Computed values

r2SCAN+rVV10 with HSE06 band edges run on P42/mnm MgF2(100) on Cmcm La3TaO7(001) finished: valence band offset (MgF2 relative to La3TaO7) = -3.38 eV, conduction band offset (MgF2 relative to La3TaO7) = 1.32 eV
r2SCAN+rVV10 with HSE06 band edges run on film of hexagonal ZnO(11-20) on monoclinic Lu2WO6(100) finished: valence band offset (ZnO relative to Lu2WO6) = 1.75 eV, conduction band offset (ZnO relative to Lu2WO6) = -0.47 eV
HSE run on F-43m CdS(110) on I-42d CuAlTe2(110) finished: valence band offset (CdS relative to CuAlTe2) = -1.56 eV
r2SCAN+rVV10 with HSE06 band edges run on Pnma Ca2Ge(011) on Pnma Ca2Si(011), fit 3 finished: valence band offset (Ca2Ge relative to Ca2Si) = 0.0586 eV, conduction band offset (Ca2Ge relative to Ca2Si) = 0.0768 eV
r2SCAN+rVV10 with HSE06 band edges run on film of α-Li3N(11-20) on orthorhombic Zn2SnO4(001) [spinel (100)] finished: valence band offset (Li3N relative to Zn2SnO4) = 2.13 eV, conduction band offset (Li3N relative to Zn2SnO4) = 1.33 eV
r2SCAN+rVV10 with HSE06 band edges run on Immm Sr2PdO3(001) on F-43m AlAs(111)A finished: valence band offset (Sr2PdO3 relative to AlAs) = -1.07 eV, conduction band offset (Sr2PdO3 relative to AlAs) = -1.02 eV
r2SCAN+rVV10 with HSE06 band edges run on film of β-NaN3(01-12) on hexagonal WSe2(0001) finished: valence band offset (NaN3 relative to WSe2) = -1.09 eV, conduction band offset (NaN3 relative to WSe2) = 2.73 eV
r2SCAN+rVV10 with HSE06 band edges run on film of rhombohedral ZrCl2(0001) on orthorhombic Ag2SO4(001) finished: valence band offset (ZrCl2 relative to Ag2SO4) = 2.25 eV, conduction band offset (ZrCl2 relative to Ag2SO4) = 0.454 eV